Q: What does r2SCAN meta-GGA give for AgPdCa2 [P4/mmm, tetragonal]?
A: The Ca 3d partial density of states at the Fermi level per eV per Ca atom is 0.41, the Pd 4d partial density of states at the Fermi level per eV per Pd atom is 0.070 and the Ag 4d partial density of states at the Fermi level per eV per Ag atom is 0.022.